compound  symmetry  functional  result
orthorhombic CaPdAl4  Cmcm  DFT-PBEsol  cell volume 443.7 Å³; number of atoms in the cell 24; volume per atom 18.49 Å³
orthorhombic Pt6InGe  Fmmm  BEEF-vdW  unit-cell volume 528.9 Å³; number of atoms in the cell 32; volume per atom 16.53 Å³
rhombohedral K3TaTeSe3  R3m  r2SCAN+rVV10  cell volume V (hexagonal axes, Z = 3) 794.6 Å³
Y2NbRh3  R-3m  DFT-r2SCAN  unit cell volume (hexagonal axes, 18 atoms) 335.9 Å³; volume per atom 18.66 Å³
tetragonal Hf4MoSi3  I4/mcm  DFT-r2SCAN  cell volume V 549.7 Å³; number of formula units Z 4; volume per atom 17.18 Å³
pyrochlore Y2Ge2O7  Fd-3m  DFT-HSE06  volume of the unit cell 968.9 Å³; number of formula units Z 8; volume per atom 11.01 Å³
hexagonal ScAl3C3  P6_3/mmc  CHGNet 0.3.0 (machine-learned potential)  unit cell volume 164.2 Å³; number of formula units Z 2; volume per atom 11.73 Å³
Heusler Pd2ZrAl  -  rev-vdW-DF2  unit cell volume (Z = 4) 265.4 Å³